HSE06+D3 gives Al₂InSe₃ (C2/m) a mean bond length at the In site for 4-fold coordination of 2.659 Å. r2SCAN meta-GGA predicts that GaInHg₄Ag₂Se₈ (Pm) has a mean bond length at the In site for 4-fold coordination of 2.605 Å and a mean bond length at the Ga site for 4-fold coordination of 2.445 Å.